* LaCuZn2 (Cmcm): r2SCAN meta-GGA Im ε_inter at ħω = 3 eV 12, Im ε_inter at ħω = 5 eV 7.0
* strontium dicarbide (P4_2/mnm, no. 136): r²SCAN+rVV10 heat of formation -0.12 eV/atom [measured: SrC2 (I4/mmm): formation enthalpy = -18 kcal/mol (298 K)]
* KInP2S6 (Imm2): DFT (PBEsol) (remark: doubtful) directionally averaged hole effective mass (harmonic mean) 0.773 m₀
* Ti2Ge3 (Cmce): r2SCAN meta-GGA C_abs/V of a small sphere in water (400–700 nm) 12 μm²/μm³, C_abs/V of a small sphere in water (700–1350 nm) 3.8 μm²/μm³
* FeNi4Pt4 (I4/mmm): r2SCAN meta-GGA unsigned on-site spin magnetic moment (Fe, w/ SOC) 3.34 μ_B, unsigned on-site spin magnetic moment (Ni, w/ SOC) 0.93 μ_B, unsigned on-site spin magnetic moment (Pt, w/ SOC) 0.36 μ_B, net μ_spin (SOC) 8.09 μB per formula unit
* SrZrGeO5 (C2/c): derived from HSE06, and from the study of self-trapping (r²SCAN, with the carrier's self-interaction removed), with any spin-orbit correction calculated Eg (incl. any SOC shift) − small electron polaron level depth 3.48 eV
* CoNi2PdN (P4/mmm, no. 123): r2SCAN meta-GGA zz component of the Co electric-field-gradient tensor in its principal axis system -2.17 ×10²¹ V/m², electric field gradient asymmetry η at the cobalt nucleus 0.00, magnitude of the Co quadrupole coupling constant 22.0 MHz, Co NQR frequency ν_NQR (highest line) 4.72 MHz, zz component of the Ni electric-field-gradient tensor in its principal axis system -2.38 ×10²¹ V/m², electric field gradient asymmetry η at the nickel nucleus 0.49
* Li5PuO5 (C2/m, no. 12): r²SCAN shifted to the HSE06 gap refractive index for 589 nm light polarised at an angle of 5° to the b-axis 1.87, refractive index at 589 nm at 28° to the c axis 1.89, refractive index n at 49° from [100] (λ = 589 nm) 1.94
* La4As3O4 (Amm2, no. 38): r2SCAN meta-GGA volume 21.4 A^3/atom
* BiMg2O4 (C2/m, no. 12): r2SCAN meta-GGA Bi-6s N(EF) per eV per Bi atom 0.31, Bi-6p N(EF) per eV per Bi atom 0.006, O-2p N(EF) per eV per O atom 0.21
* MgCuP (Pnma, no. 62), neutral missing Mg atom (V_Mg), Mg-rich growth conditions: r2SCAN meta-GGA unrelaxed defect formation energy 1.24 eV, change in total magnetic moment 0.0 μ_B
* orthorhombic Gd3GaO6(110) on a cubic GaSb(110) substrate: r²SCAN+rVV10 with HSE06 band edges (remark: 4f levels left out) VBO (Gd3GaO6 relative to GaSb) -2.56 eV, CBO (Gd3GaO6 relative to GaSb) 2.15 eV
* perovskite cadmium hafnate: DD-r²SCANH with spin-orbit coupling calculated energy band gap 4.87 eV
* Mg2ZnSn3O6 (Fmm2, no. 42): DFT (PBEsol) static dielectric constant 9.9
* InB5O8(OH)2 (C2, no. 5): r2SCAN meta-GGA elastic stiffness C44 98.3 GPa, elastic stiffness C55 108 GPa, elastic stiffness C66 105 GPa, elastic stiffness C15 -7.6 GPa, elastic stiffness C25 -18.8 GPa, elastic stiffness C35 -8.3 GPa
* TmScS3 (Pnma, no. 62): r2SCAN meta-GGA bulk modulus 82 GPa
* wurtzite gallium(III) nitride (P6_3mc, no. 186), F–Sc defect pair (F_i–Sc_Ga): HSE06 hybrid DFT (remark: Sc_Ga–F_i can rearrange into a lower defect; F_i can rearrange into a lower defect) E_bind for Fermi energy at mid-gap (isolated defects minus complex) 0.74 eV, E_bind for Fermi energy at the conduction band edge (isolated defects minus complex) 0.74 eV, E_bind for neutral defects (isolated defects minus complex) 0.57 eV
* Hf3Ni2Si4 (C2/m, no. 12): TM (remark: doubtful: it includes the strain energy of another functional's geometry) heat of formation -0.90 eV/atom
* AgMnP2S6 (C2, no. 5): r²SCAN+rVV10 centre of gravity of the occupied S 3p states with respect to the top of the valence band -3.26 eV
* amorphous Si68Y32 oxide: r²SCAN+rVV10 (remark: a learned potential made the glass) volumetric mass density 3.313 g/cm^3, Young's modulus (Y) 79.878 GPa, ⟨CN_cation⟩ 4.764, average distance between bonded atoms 1.919 Å, per-atom formation energy -3.241 eV/atom
* AmN (Fm-3m): r2SCAN meta-GGA wavelength of the reflectance dip 600 nm, R at the reflectance dip 19 %
* Zn3BeS4 (I-42m, no. 121), S antisite on the Zn site (S_Zn), Wyckoff 4d, x = 0, y = 0.5, z = 0.25, most favourable chemical potentials for this defect: r²SCAN with HSE06 band edges formation energy ΔEf with the Fermi level at the center of the bandgap 2.49 eV
* Ca3IrCu (Pmmn, no. 59): r2SCAN meta-GGA calculated band gap with SOC 0.00 eV
* Ti2MnIr2AuAl2 (P-4m2, no. 115): r2SCAN meta-GGA Fermi-level density of states g(EF) in the presence of SOC 0.30 per eV per atom
* C9H9F3N4O4 (P-1, no. 2): r²SCAN+rVV10 heat of formation -0.61 eV/atom
* perovskite YScO3(110) covered by rhombohedral ZnSnF6(01-12): r²SCAN+rVV10 W_sep 1.56 J m-2, d_min (film–substrate) 1.93 Å, potential step due to the interface dipole 2.90 eV
* zinc metagermanate (Amm2, no. 38), ε = +3% along [010], all other strain components zero: SevenNet-l3i5 (machine-learned potential) energy relative to the unstrained structure 9.125 meV atom⁻¹, uniaxial stress (tension positive) 6.470 GPa
* CuTi3V2(PO4)6 (P1): r²SCAN+U number of 3p electrons per phosphorus atom in filled states 1.0, centre of gravity of the occupied P 3p states with respect to the top of the valence band -7.49 eV, number of 2p electrons per oxygen atom in filled states 5.0, centre of gravity of the occupied O 2p states with respect to the top of the valence band -5.27 eV
* cobalt monoboride (Pnma, no. 62), (010) biaxial strain, ε = +1.5%: HSEsol energy relative to the unstrained structure 5.920 meV atom⁻¹, average in-plane stress (σxx + σyy)/2 (tensile > 0) 8.514 GPa
* MnCo5 (C2/m, no. 12): r²SCAN + SOC spin magnetisation 2.20 T
* double perovskite Ca3WO6(010) covered by fcc Ag(110), fit 3: r²SCAN+rVV10 (remark: this method failed a lab check: work of separation) W_sep 0.915 J m-2
* ordered HfCoIrIn0.5Ga0.5 (P-4m2, no. 115): r2SCAN meta-GGA (remark: metallic, and in good metals electrons carry most of the heat) bulk modulus divided by modulus of rigidity 2.41, longitudinal wave velocity 4.60 km/s, shear wave velocity 2.38 km/s, average acoustic velocity 2.66 km/s, Debye temperature (ΘD) 318 K, κL,min 0.84 W m-1 K-1